monoclinic Cd2Ti3O8 (space group C2/m) by r²SCAN, harmonic -> upper edge divided by lower edge of the lowest-frequency gap in the r2SCAN phonon spectrum (set to 1 without a gap) 1, r2SCAN ZPE 65.3 meV atom⁻¹, r2SCAN vibrational entropy at 298 K 263 J/(mol K)
Tl2Mn3Te6 (space group C2/m) by r²SCAN+rVV10 -> E_hull 26 meV atom⁻¹, energy of cohesion 3.14 eV per atom, N(EF) 0.39 per eV per atom, unrenormalized Sommerfeld coefficient γ0 10.2 mJ/(mol K²), calculated density 6.88 g/cm3, E_form (SOC) -0.388 eV per atom
orthorhombic HfCuAl (space group Imma) by r²SCAN -> E_hull 38 meV atom⁻¹, energy of cohesion 5.02 eV per atom, N(EF) 0.55 per eV per atom, unrenormalized Sommerfeld coefficient γ0 3.87 mJ/(mol K²), calculated density 9.43 g/cm3, E_form (SOC) -0.404 eV per atom
PtNb8Se20 (space group C2/m) by r²SCAN+rVV10 -> E_hull 0.0 meV atom⁻¹, energy of cohesion 4.84 eV per atom, N(EF) 0.24 per eV per atom, unrenormalized Sommerfeld coefficient γ0 16.5 mJ/(mol K²), calculated density 6.38 g/cm3, E_form (SOC) -0.891 eV per atom
tetragonal Y2Pt3ZnGa4 (space group P-4m2) by r²SCAN -> E_hull 24 meV atom⁻¹, energy of cohesion 4.74 eV per atom, N(EF) 0.53 per eV per atom, unrenormalized Sommerfeld coefficient γ0 12.4 mJ/(mol K²), calculated density 10.04 g/cm3, E_form (SOC) -0.918 eV per atom
trigonal HfTi3C2As2 (space group P3m1) by r²SCAN -> E_hull 39 meV atom⁻¹, energy of cohesion 6.18 eV per atom, N(EF) 0.68 per eV per atom, unrenormalized Sommerfeld coefficient γ0 12.72 mJ/(mol K²), calculated density 7.39 g/cm3, E_form (SOC) -1.011 eV per atom
SrNiAs2 (space group Cmcm), (100) surface, 8.7 Å film by PBEsol+DMFT -> Sommerfeld coefficient γ 3.700 mJ/(mol K²)
rhombohedral Fe2(PO4)3 (space group R-3c) by r²SCAN+U -> heat capacity at 50 K and constant volume 58 J/(mol K), heat capacity at 100 K and constant volume 141 J/(mol K), heat capacity at 200 K and constant volume 243 J/(mol K), heat capacity at 298 K and constant volume 298 J/(mol K), heat capacity at 600 K and constant volume 374 J/(mol K), heat capacity at 1000 K and constant volume 403 J/(mol K)